Sr$_2$Pd$_5$Sb$_3$ (#72) by r²SCAN -> hull distance 42 meV per atom, cohesive energy E$_c$ 3.93 eV/atom, density of states at the Fermi level 0.57 per eV per atom, Sommerfeld parameter γ from the bare DOS at E$_F$ 13.5 mJ/(mol K²), crystallographic density D$_x$ 7.93 g/cm³, formation energy with SOC -0.754 eV/atom
Ba$_9$In$_3$N$_2$ (#164) by r²SCAN -> hull distance 0.0 meV per atom, cohesive energy E$_c$ 3.04 eV/atom, density of states at the Fermi level 0.75 per eV per atom, Sommerfeld parameter γ from the bare DOS at E$_F$ 24.8 mJ/(mol K²), crystallographic density D$_x$ 4.95 g/cm³
YZn$_3$Si (#107) by r²SCAN -> hull distance 0.0 meV per atom, cohesive energy E$_c$ 3.11 eV/atom, density of states at the Fermi level 0.18 per eV per atom, Sommerfeld parameter γ from the bare DOS at E$_F$ 2.10 mJ/(mol K²), crystallographic density D$_x$ 6.06 g/cm³
Ca$_3$Pd$_7$In$_2$ (#166) by r²SCAN -> hull distance 46 meV per atom, cohesive energy E$_c$ 3.98 eV/atom, density of states at the Fermi level 0.40 per eV per atom, Sommerfeld parameter γ from the bare DOS at E$_F$ 11.4 mJ/(mol K²), crystallographic density D$_x$ 7.72 g/cm³
Zr$_4$NbZn$_5$ (#123) by r²SCAN -> hull distance 70 meV per atom, cohesive energy E$_c$ 3.90 eV/atom, density of states at the Fermi level 0.28 per eV per atom, Sommerfeld parameter γ from the bare DOS at E$_F$ 6.6 mJ/(mol K²), crystallographic density D$_x$ 7.29 g/cm³
La$_5$Fe$_3$In$_2$ (#199) by r²SCAN -> hull distance 284 meV per atom, cohesive energy E$_c$ 3.87 eV/atom, density of states at the Fermi level 0.82 per eV per atom, Sommerfeld parameter γ from the bare DOS at E$_F$ 19.3 mJ/(mol K²), crystallographic density D$_x$ 6.76 g/cm³
Ta$_3$Mo$_2$Fe (#123) by r²SCAN -> hull distance 34 meV per atom, cohesive energy E$_c$ 6.76 eV/atom, density of states at the Fermi level 0.56 per eV per atom, Sommerfeld parameter γ from the bare DOS at E$_F$ 7.98 mJ/(mol K²), crystallographic density D$_x$ 13.71 g/cm³, formation energy with SOC -0.138 eV/atom
CaYMg$_2$ (#123) by r²SCAN -> hull distance 12 meV per atom, cohesive energy E$_c$ 2.50 eV/atom, density of states at the Fermi level 0.61 per eV per atom, Sommerfeld parameter γ from the bare DOS at E$_F$ 5.76 mJ/(mol K²), crystallographic density D$_x$ 2.52 g/cm³
Ag$_2$RuO$_4$ (#12) by r²SCAN -> hull distance 20 meV per atom, cohesive energy E$_c$ 3.94 eV/atom, density of states at the Fermi level 0.25 per eV per atom, Sommerfeld parameter γ from the bare DOS at E$_F$ 4.06 mJ/(mol K²), crystallographic density D$_x$ 7.16 g/cm³
V14FeRu (P4/mmm) by r²SCAN -> hull distance 14 meV per atom, cohesive energy E$_c$ 4.88 eV/atom, density of states at the Fermi level 1.21 per eV per atom, Sommerfeld parameter γ from the bare DOS at E$_F$ 45.6 mJ/(mol K²), crystallographic density D$_x$ 6.94 g/cm³
Ac$_3$Os$_2$O$_{10}$ (#12) by r²SCAN -> hull distance 0.0 meV per atom, cohesive energy E$_c$ 6.23 eV/atom, density of states at the Fermi level 0.28 per eV per atom, Sommerfeld parameter γ from the bare DOS at E$_F$ 9.9 mJ/(mol K²), crystallographic density D$_x$ 9.63 g/cm³, formation energy with SOC -2.550 eV/atom
Mn$_2$Pd$_8$Bi (#12) by r²SCAN -> hull distance 17 meV per atom, cohesive energy E$_c$ 4.11 eV/atom, density of states at the Fermi level 0.34 per eV per atom, Sommerfeld parameter γ from the bare DOS at E$_F$ 8.7 mJ/(mol K²), crystallographic density D$_x$ 11.22 g/cm³, formation energy with SOC -0.309 eV/atom
TiV2Ir9 (P4/mmm) by r²SCAN -> hull distance 3 meV per atom, cohesive energy E$_c$ 7.14 eV/atom, density of states at the Fermi level 0.44 per eV per atom, Sommerfeld parameter γ from the bare DOS at E$_F$ 12.5 mJ/(mol K²), crystallographic density D$_x$ 18.61 g/cm³, formation energy with SOC -0.626 eV/atom
MnIrZn2 (I4/mmm) by r²SCAN -> hull distance 0.0 meV per atom, cohesive energy E$_c$ 3.66 eV/atom, density of states at the Fermi level 0.33 per eV per atom, Sommerfeld parameter γ from the bare DOS at E$_F$ 3.16 mJ/(mol K²), crystallographic density D$_x$ 11.37 g/cm³, formation energy with SOC -0.328 eV/atom
PbTiSbO$_6$ (#163) by r²SCAN -> hull distance 78 meV per atom, cohesive energy E$_c$ 4.98 eV/atom, density of states at the Fermi level 0.30 per eV per atom, Sommerfeld parameter γ from the bare DOS at E$_F$ 6.30 mJ/(mol K²), crystallographic density D$_x$ 6.72 g/cm³, formation energy with SOC -1.928 eV/atom
NbTcSi (P-62m) by r²SCAN -> hull distance 0.0 meV per atom, cohesive energy E$_c$ 6.47 eV/atom, density of states at the Fermi level 0.79 per eV per atom, Sommerfeld parameter γ from the bare DOS at E$_F$ 5.58 mJ/(mol K²), crystallographic density D$_x$ 8.22 g/cm³